Simulation summary

Q: What does r2SCAN give for Fe2SbAs3 [Pm]?
A: The plasma frequency ω$_{p}$ is 2.16 eV, the rms Fermi velocity ⟨v_F²⟩^(1/2) is 3.90 ×10⁵ m/s, the interconnect figure of merit ρλ is 45.3 ×10⁻¹⁶ Ω m², the lowest plasma frequency ω$_{p}$ is 1.26 eV, the maximum plasma energy ħω_p is 3.21 eV and the resistivity scaling figure of merit ρλ for the best axis is 21.2 ×10⁻¹⁶ Ω m².

Task: estimate the r2SCAN result for MnNb$_{3}$Se$_{6}$ (manganese niobium selenide) [P6$_{3}$22, hexagonal].
Answer: plasma frequency ω$_{p}$ 2.02 eV, rms Fermi velocity ⟨v_F²⟩^(1/2) 3.02 ×10⁵ m/s, interconnect figure of merit ρλ 37.4 ×10⁻¹⁶ Ω m², lowest plasma frequency ω$_{p}$ 0.91 eV, maximum plasma energy ħω_p 2.38 eV and resistivity scaling figure of merit ρλ for the best axis 26.6 ×10⁻¹⁶ Ω m²

Q: What does r2SCAN give for Re$_{3}$P$_{4}$ (rhenium phosphide) [C2/m, monoclinic]?
A: The plasma frequency ω$_{p}$ is 3.44 eV, the rms Fermi velocity ⟨v_F²⟩^(1/2) is 4.33 ×10⁵ m/s, the interconnect figure of merit ρλ is 19.3 ×10⁻¹⁶ Ω m², the lowest plasma frequency ω$_{p}$ is 2.36 eV, the maximum plasma energy ħω_p is 4.73 eV and the resistivity scaling figure of merit ρλ for the best axis is 11.5 ×10⁻¹⁶ Ω m².

Task: estimate the r2SCAN result for Ba3 Ga2 Ge1 Si1 [Imm2, orthorhombic].
Answer: plasma frequency ω$_{p}$ 2.17 eV, rms Fermi velocity ⟨v_F²⟩^(1/2) 4.07 ×10⁵ m/s, interconnect figure of merit ρλ 43.7 ×10⁻¹⁶ Ω m², lowest plasma frequency ω$_{p}$ 0.73 eV, maximum plasma energy ħω_p 3.03 eV and resistivity scaling figure of merit ρλ for the best axis 23.7 ×10⁻¹⁶ Ω m²

Q: What does r2SCAN give for Sr2PdAu4Ge3 [P-4m2]?
A: The plasma frequency ω$_{p}$ is 4.47 eV, the rms Fermi velocity ⟨v_F²⟩^(1/2) is 6.23 ×10⁵ m/s, the interconnect figure of merit ρλ is 16.0 ×10⁻¹⁶ Ω m², the lowest plasma frequency ω$_{p}$ is 3.13 eV, the maximum plasma energy ħω_p is 5.01 eV and the resistivity scaling figure of merit ρλ for the best axis is 12.9 ×10⁻¹⁶ Ω m².

Q: What does r2SCAN give for intermetallic HfCuAgZn [F-43m, cubic]?
A: The plasma frequency ω$_{p}$ is 4.89 eV, the rms Fermi velocity ⟨v_F²⟩^(1/2) is 6.61 ×10⁵ m/s and the interconnect figure of merit ρλ is 14.0 ×10⁻¹⁶ Ω m².

Q: What does r2SCAN give for C1 Ge1 Y3 [Cmcm, orthorhombic]?
A: The plasma frequency ω$_{p}$ is 2.71 eV, the rms Fermi velocity ⟨v_F²⟩^(1/2) is 4.13 ×10⁵ m/s, the interconnect figure of merit ρλ is 32.4 ×10⁻¹⁶ Ω m², the lowest plasma frequency ω$_{p}$ is 1.06 eV, the maximum plasma energy ħω_p is 4.24 eV and the resistivity scaling figure of merit ρλ for the best axis is 14.7 ×10⁻¹⁶ Ω m².

Q: What does r²SCAN+rVV10 give for Co2AuTa4Se12 [C2/m]?
A: The plasma frequency ω$_{p}$ is 1.84 eV, the rms Fermi velocity ⟨v_F²⟩^(1/2) is 3.55 ×10⁵ m/s, the interconnect figure of merit ρλ is 55.4 ×10⁻¹⁶ Ω m², the lowest plasma frequency ω$_{p}$ is 0.83 eV, the maximum plasma energy ħω_p is 2.89 eV and the resistivity scaling figure of merit ρλ for the best axis is 24.9 ×10⁻¹⁶ Ω m².

Q: What does r2SCAN give for La$_{2}$NiCu$_{3}$Ge$_{4}$ (lanthanum nickel copper germanide) [P-4m2, tetragonal]?
A: The plasma frequency ω$_{p}$ is 4.24 eV, the rms Fermi velocity ⟨v_F²⟩^(1/2) is 5.12 ×10⁵ m/s, the interconnect figure of merit ρλ is 14.9 ×10⁻¹⁶ Ω m², the lowest plasma frequency ω$_{p}$ is 3.32 eV, the maximum plasma energy ħω_p is 4.63 eV and the resistivity scaling figure of merit ρλ for the best axis is 12.7 ×10⁻¹⁶ Ω m².

Q: What does r2SCAN give for La$_{2}$MnIr$_{4}$Ge$_{3}$ (lanthanum manganese iridium germanide) [P-4m2, tetragonal]?
A: The plasma frequency ω$_{p}$ is 2.17 eV, the rms Fermi velocity ⟨v_F²⟩^(1/2) is 2.29 ×10⁵ m/s, the interconnect figure of merit ρλ is 29.3 ×10⁻¹⁶ Ω m², the lowest plasma frequency ω$_{p}$ is 1.58 eV, the maximum plasma energy ħω_p is 2.41 eV and the resistivity scaling figure of merit ρλ for the best axis is 25.3 ×10⁻¹⁶ Ω m².

Q: What does r2SCAN give for intermetallic V$_{4}$Re [R-3m, rhombohedral]?
A: The plasma frequency ω$_{p}$ is 5.52 eV, the rms Fermi velocity ⟨v_F²⟩^(1/2) is 3.75 ×10⁵ m/s, the interconnect figure of merit ρλ is 6.85 ×10⁻¹⁶ Ω m², the lowest plasma frequency ω$_{p}$ is 5.06 eV, the maximum plasma energy ħω_p is 5.73 eV and the resistivity scaling figure of merit ρλ for the best axis is 6.31 ×10⁻¹⁶ Ω m².

Task: estimate the r2SCAN result for Ni$_{10}$GaB$_{3}$ (nickel gallium boride) [Fm-3m, cubic].
Answer: plasma frequency ω$_{p}$ 2.38 eV, rms Fermi velocity ⟨v_F²⟩^(1/2) 2.00 ×10⁵ m/s and interconnect figure of merit ρλ 20.0 ×10⁻¹⁶ Ω m²

Q: What does r2SCAN give for intermetallic Tb$_{5}$Au$_{2}$Bi [I4/mcm, tetragonal]?
A: The plasma frequency ω$_{p}$ is 2.23 eV, the rms Fermi velocity ⟨v_F²⟩^(1/2) is 2.51 ×10⁵ m/s, the interconnect figure of merit ρλ is 26.4 ×10⁻¹⁶ Ω m², the lowest plasma frequency ω$_{p}$ is 2.10 eV, the maximum plasma energy ħω_p is 2.47 eV and the resistivity scaling figure of merit ρλ for the best axis is 23.1 ×10⁻¹⁶ Ω m².

Task: estimate the r2SCAN result for intermetallic Y$_{3}$Mg$_{2}$Rh$_{3}$Zn [Amm2, orthorhombic].
Answer: plasma frequency ω$_{p}$ 3.46 eV, rms Fermi velocity ⟨v_F²⟩^(1/2) 4.35 ×10⁵ m/s, interconnect figure of merit ρλ 19.6 ×10⁻¹⁶ Ω m², lowest plasma frequency ω$_{p}$ 3.28 eV, maximum plasma energy ħω_p 3.58 eV and resistivity scaling figure of merit ρλ for the best axis 17.5 ×10⁻¹⁶ Ω m²

Q: What does r2SCAN give for Zr3Cu2In3 [P-62m]?
A: The plasma frequency ω$_{p}$ is 2.33 eV, the rms Fermi velocity ⟨v_F²⟩^(1/2) is 2.32 ×10⁵ m/s, the interconnect figure of merit ρλ is 23.3 ×10⁻¹⁶ Ω m², the lowest plasma frequency ω$_{p}$ is 2.19 eV, the maximum plasma energy ħω_p is 2.58 eV and the resistivity scaling figure of merit ρλ for the best axis is 21.0 ×10⁻¹⁶ Ω m².

Task: estimate the r2SCAN result for CaPd2GeSi [P4/nmm].
Answer: plasma frequency ω$_{p}$ 5.38 eV, rms Fermi velocity ⟨v_F²⟩^(1/2) 6.81 ×10⁵ m/s, interconnect figure of merit ρλ 11.9 ×10⁻¹⁶ Ω m², lowest plasma frequency ω$_{p}$ 3.64 eV, maximum plasma energy ħω_p 6.06 eV and resistivity scaling figure of merit ρλ for the best axis 9.08 ×10⁻¹⁶ Ω m²

Task: estimate the r2SCAN result for intermetallic Hf$_{5}$Rh$_{4}$Pd [P4/mmm, tetragonal].
Answer: plasma frequency ω$_{p}$ 5.74 eV, rms Fermi velocity ⟨v_F²⟩^(1/2) 5.55 ×10⁵ m/s, interconnect figure of merit ρλ 8.55 ×10⁻¹⁶ Ω m², lowest plasma frequency ω$_{p}$ 3.53 eV, maximum plasma energy ħω_p 6.57 eV and resistivity scaling figure of merit ρλ for the best axis 6.62 ×10⁻¹⁶ Ω m²

Task: estimate the r2SCAN result for Zr3Ir2Zn3 [P-62m].
Answer: plasma frequency ω$_{p}$ 3.97 eV, rms Fermi velocity ⟨v_F²⟩^(1/2) 4.49 ×10⁵ m/s, interconnect figure of merit ρλ 15.1 ×10⁻¹⁶ Ω m², lowest plasma frequency ω$_{p}$ 3.03 eV, maximum plasma energy ħω_p 5.37 eV and resistivity scaling figure of merit ρλ for the best axis 9.07 ×10⁻¹⁶ Ω m²

Q: What does r2SCAN give for intermetallic RuPd$_{2}$Al$_{3}$ [P4/mmm, tetragonal]?
A: The plasma frequency ω$_{p}$ is 5.74 eV, the rms Fermi velocity ⟨v_F²⟩^(1/2) is 8.26 ×10⁵ m/s, the interconnect figure of merit ρλ is 12.8 ×10⁻¹⁶ Ω m², the lowest plasma frequency ω$_{p}$ is 3.94 eV, the maximum plasma energy ħω_p is 6.45 eV and the resistivity scaling figure of merit ρλ for the best axis is 10.0 ×10⁻¹⁶ Ω m².

Q: What does r2SCAN give for Pt$_{6}$Si$_{5}$ (platinum silicide) [P2$_{1}$/m, monoclinic]?
A: The plasma frequency ω$_{p}$ is 3.06 eV, the rms Fermi velocity ⟨v_F²⟩^(1/2) is 6.81 ×10⁵ m/s, the interconnect figure of merit ρλ is 37.1 ×10⁻¹⁶ Ω m², the lowest plasma frequency ω$_{p}$ is 1.67 eV, the maximum plasma energy ħω_p is 4.34 eV and the resistivity scaling figure of merit ρλ for the best axis is 19.4 ×10⁻¹⁶ Ω m².

Q: What does r2SCAN give for Rh$_{3}$B (rhodium boride) [Imm2, orthorhombic]?
A: The plasma frequency ω$_{p}$ is 5.19 eV, the rms Fermi velocity ⟨v_F²⟩^(1/2) is 3.36 ×10⁵ m/s, the interconnect figure of merit ρλ is 6.96 ×10⁻¹⁶ Ω m², the lowest plasma frequency ω$_{p}$ is 4.14 eV, the maximum plasma energy ħω_p is 6.47 eV and the resistivity scaling figure of merit ρλ for the best axis is 5.15 ×10⁻¹⁶ Ω m².

Q: What does r2SCAN give for SrCu$_{3}$Si (strontium copper silicide) [P4/nmm, tetragonal]?
A: The plasma frequency ω$_{p}$ is 5.22 eV, the rms Fermi velocity ⟨v_F²⟩^(1/2) is 5.92 ×10⁵ m/s, the interconnect figure of merit ρλ is 11.8 ×10⁻¹⁶ Ω m², the lowest plasma frequency ω$_{p}$ is 4.60 eV, the maximum plasma energy ħω_p is 6.28 eV and the resistivity scaling figure of merit ρλ for the best axis is 9.05 ×10⁻¹⁶ Ω m².

Task: estimate the r2SCAN result for intermetallic MgVRhIr [F-43m, cubic].
Answer: plasma frequency ω$_{p}$ 2.40 eV, rms Fermi velocity ⟨v_F²⟩^(1/2) 1.87 ×10⁵ m/s, interconnect figure of merit ρλ 18.0 ×10⁻¹⁶ Ω m² and transport spin polarization 99 %

Q: What does r2SCAN give for intermetallic MoMnAl$_{2}$ [P4mm, tetragonal]?
A: The plasma frequency ω$_{p}$ is 2.47 eV, the rms Fermi velocity ⟨v_F²⟩^(1/2) is 3.22 ×10⁵ m/s, the interconnect figure of merit ρλ is 27.8 ×10⁻¹⁶ Ω m², the lowest plasma frequency ω$_{p}$ is 1.78 eV, the maximum plasma energy ħω_p is 2.76 eV and the resistivity scaling figure of merit ρλ for the best axis is 23.2 ×10⁻¹⁶ Ω m².